r²SCAN run on AgOHF (P2_12_12_1) finished: n(Ag 4d) per atom summed over filled states = 9.4, occupied Ag 4d band centre relative to the VBM = -2.96 eV, n(O 2p) per atom summed over filled states = 5.0, occupied O 2p band centre relative to the VBM = -4.46 eV, n(H 1s) per atom summed over filled states = 0.3, occupied H 1s band centre relative to the VBM = -6.88 eV
AMSET without the carriers' screening of phonons (r2SCAN's bands fitted to HSE06's, with spin-orbit coupling) run on AuAlTe2 (gold aluminum telluride) (I-42d), temperature: 600, bands: hse06, carriers: holes, doping: 19 finished: AMSET thermopower at 600 K for 10¹⁹ cm⁻³ hole doping = 328 μV K⁻¹, (S²σ)_max for hole doping (AMSET, T = 600 K) = 15.1 μW/(cm K²), AMSET best-axis power factor S²σ at optimal hole doping at 600 K = 16.1 μW/(cm K²), AMSET p-type PF_best/PF_worst at 600 K and the optimal doping for the best axis = 1.1, maximum p-type thermoelectric figure of merit at 600 K (assumed κL) = 0.50
r²SCAN run on ordered Cd0.75Mg0.25S0.75Se0.25 (R3m) finished: softest optical mode frequency at q = 0 (negative if unstable) = 50.89 1/cm, directionally averaged lattice thermal conductivity κL at 300 K = 7.062 W/m-K, κph(300 K) perpendicular to the c axis = 6.723 W/m-K, lattice thermal conductivity parallel to c (300 K) = 7.740 W/m-K, κl,avg (300 K, no isotope scattering) = 7.269 W/m-K
r²SCAN run on CuLu2RbSeS3 (Cmcm) finished: ΔE(VB1–VB2) = 0.15 eV
r²SCAN run on BaPtZn3 (Imma) finished: mean Bader charge on barium atoms = 1.25 e, mean Bader charge on platinum atoms = -1.41 e, mean Bader charge on zinc atoms = 0.05 e
HSE06 run on hexagonal dysprosium sesquioxide, valence-band holes finished: thermopower at 300 K for a doping level of 1e+18 cm⁻³ = 512 μV K⁻¹, thermopower at 300 K for a doping level of 1e+19 cm⁻³ = 318 μV K⁻¹, thermopower at 300 K for a doping level of 1e+20 cm⁻³ = 155 μV K⁻¹, thermopower at 300 K for a doping level of 1e+21 cm⁻³ = 94 μV K⁻¹
r2SCAN + spin-orbit coupling run on PdTa2Se2S4 (C2/m), valence-band holes (remark: The undoped crystal's own electrons and holes change the coefficient by 10 μV/K or more up to 10²⁰ per cm³ at 300 K, up to 10²⁰ at 600 K and up to 10²¹ at 900 K, and the second set's often at heavier doping and lower temperature too. Those values, of which some even have their sign reversed, hang on the overlap, and on giving electrons and holes the same relaxation time. r2SCAN can close a real gap. HSE06 gives these bands no gap) finished: peak thermoelectric power factor per relaxation time at 300 K = 0.27 ×10¹⁰ W/(m K² s)
r²SCAN run on LiAgPdF5 (lithium silver palladium fluoride) (C2/c) finished: theoretical band gap = 0.98 eV